DFT results

r²SCAN gives Li₄SnIrO₆ (No. 5) an energy separation to the next valence band of the same spin of 0.23 eV. r2SCAN+U gives Zn₂Co₃O₈ (No. 2) an energy separation to the next valence band of the same spin of 0.08 eV. r2SCAN+rVV10 predicts that K₂Sm₂NpSe₆ (No. 12) has an energy separation to the next valence band of the same spin of 0.00 eV. r²SCAN predicts that CuMgF₅ (No. 14) has an energy separation to the next valence band of the same spin of 0.00 eV.